Simulation summary

- Sr2Pr2NiCrO8 in Amm2, (001) surface: HSE06, as a correction to r²SCAN+rVV10 (remark: the crystal distorts in a learned potential; 4f levels left out) surface HSE06 ionization potential 4.27 eV, surface HSE06 electron affinity 2.51 eV
- BiTa<sub>6</sub>O<sub>10</sub>(AsO<sub>4</sub>)<sub>5</sub>(0 0 1) slab in P-4, #81, against: Si: HSE06, as a correction to r²SCAN+rVV10 surface HSE06 ionization potential 10.73 eV, surface HSE06 electron affinity 7.67 eV